First-principles data

In2Cu4MnSc in P4/mmm was studied in r2SCAN, where its quadrupole coupling size (Mn) equals 6.80 MHz, its highest NQR line (Mn) equals 2.04 MHz, its field gradient Vzz (Cu) equals -0.22 ×10²¹ V/m², its field gradient's asymmetry (Cu) equals 0.56, its quadrupole coupling size (Cu) equals 1.15 MHz and its highest NQR line (Cu) equals 0.604 MHz. Within r2SCAN, Ga8Cu3Ca3 in Immm is found to have an interband ε2 (0.5 eV) of 33, an interband ε2 (0.75 eV) of 26, an interband ε2 (1 eV) of 38, an interband ε2 (1.25 eV) of 44, an interband ε2 (1.5 eV) of 32 and an interband ε2 (2 eV) of 24. Ag3SbSe3 in R-3 was studied in PBEsol, where its lattice constant a equals 7.276 Å and its lattice constant c equals 20.82 Å. Within PBEsol, Ga3InLa4O12 in P-1 is found to have a lowest optical phonon at the zone centre (negative if imaginary) of 83.96 cm⁻¹. Within r2SCAN, NiRh2IrAl4 in R-3m is found to have a log moment slope with log volume of 1.34. Within Boltzmann transport at a constant relaxation time (r2SCAN's bands fitted to HSE06's, with spin-orbit coupling), AuAg2Ge2Si3P6 in I-42m (temperature: 900, bands: hse06) is found to have a Seebeck coefficient without doping at 900 K of -124 μV/K. The (11-20) face of painite (CaAl9ZrO18B) (half a plane of Ca2Zr2B2 termination above O, from the bulk band edges) was studied in r2SCAN, where its surface ionization energy equals 6.59 eV. Within r2SCAN+rVV10, BiAgCsBr5 in C2/c is found to have a theoretical least direct gap with spin-orbit coupling of 1.80 eV. ordered Hf0.5Zr0.5Ge2 in C2/m (periodic 2/2 multilayer) was studied in PBEsol, where its density of states within about 0.4 eV of the Fermi level equals 0.296 states/eV per atom. BaSiB2Se6 in P1 was studied in r2SCAN shifted to the HSE06 gap, where its onset of direct absorption at 1 per μm equals 3.43 eV, its theoretical onset above band gap equals 0.31 eV, its onset of direct absorption at 10 per μm equals 3.65 eV, its direct absorption at 589 nm equals 0.00 per μm and its efficiency of an ideal solar cell 0.5 μm thick by direct absorption equals 1.6 %. Within SevenNet-0 (machine-learned potential), BiSr2H2 in I4/mmm (remark: doubtful: it relaxed to a cell whose proportions differ from the given one's by over 8%; without LO-TO splitting) is found to have a top optical phonon of 953 cm-1. The (001) surface of BaSr3Ti4O12 in P4/mmm was studied in r2SCAN, where its surface energy equals 1.10 J/m2. C4H10CdN6OS2 in P2/c was studied in r2SCAN+rVV10, where its shear modulus equals 7.1 GPa, its Young's modulus equals 18.8 GPa, its Poisson ratio equals 0.32, its density equals 2.07 g/cm³, its hydrostatic bulk modulus equals 15.8 GPa and its universal anisotropy index equals 1.1. NbNiP2 in P63/mmc was studied in r2SCAN, where its quadrupole coupling size (Ni) equals 5.06 MHz, its highest NQR line (Ni) equals 2.53 MHz, its field gradient Vzz (P) equals 1.39 ×10²¹ V/m² and its field gradient's asymmetry (P) equals 0.00. Within PBEsol, Al3BN2As2 in Cm is found to have a density of states within about 0.2 eV of the Fermi level of 0.058 states/eV per atom. Zr2CuAl2 in C2/m was studied in r2SCAN, where its unscreened plasma energy of free electrons equals 3.05 eV, its least unscreened plasma energy over polarisations equals 2.83 eV, its lowest plasmon equals 15.61 eV, its plasmonic quality −ε1/ε2 at 633 nm equals 0.15, its sunlight absorbed by an opaque piece equals 45 % and its daylight through a 10 nm film equals 33 %. Within r2SCAN, Al3Ni12V in P4/mmm is found to have a plasma frequency of 2.25 eV, a rms Fermi velocity of 2.03 ×10⁵ m/s, a resistivity times mean free path of 23.7 ×10⁻¹⁶ Ω m², a lowest plasma frequency of 1.73 eV, a highest plasma frequency of 2.47 eV and a resistivity times mean free path along best axis of 19.7 ×10⁻¹⁶ Ω m². Within r2SCAN+rVV10, HgLiNa2Cl5 in Cmc21 is found to have a mean Bader charge (Na) of 0.90 e, a mean Bader charge (Li) of 0.90 e, a mean Bader charge (Hg) of 0.94 e and a mean Bader charge (Cl) of -0.73 e. Within r2SCAN+U, inverse spinel cobalt gallate in Imma (at a temperature of 600 K) is found to have a median free path (heat carriers) of 70 nm, a median speed (heat carriers) of 3.8 km/s and a median lifetime (heat carriers) of 15 ps. Sc2Te3 in R-3 was studied in r2SCAN+rVV10, where its shear modulus equals 28.2 GPa, its Young's modulus equals 69.1 GPa, its Poisson ratio equals 0.23, its density equals 5.24 g/cm³, its hydrostatic bulk modulus equals 41.9 GPa and its universal anisotropy index equals 0.04. Measurements on Sc2Te3 (hexagonal) find a density of 5.29 g/cm³ (298 K). Within r2SCAN+rVV10 shifted to the HSE06 gap, PuK3Sb2Te6 in C2/m is found to have a refractive index at 589 nm (perpendicular to the ab plane) of 2.95, a refractive index at 589 nm (along a) of 3.59 and a refractive index at 589 nm (along b) of 3.65. MoV3Ta2 in R-3m was studied in HSE06, where its lowest optical phonon at the zone centre (negative if imaginary) equals 161.5 cm⁻¹. NaTiIrSn in F-43m was studied in r2SCAN, where its onset of strong absorption (10 per μm) equals 1.708 eV, its reflectance at 589 nm equals 59.80 %, its refractive index at 589 nm equals 5.980, its extinction coefficient at 589 nm equals 3.284, its refractive index at 193 nm equals 1.867 and its extinction coefficient at 193 nm equals 2.146. BaLa2PdO5 in P4/mbm was studied in r2SCAN, where its electronic permittivity by r2SCAN equals 5.24.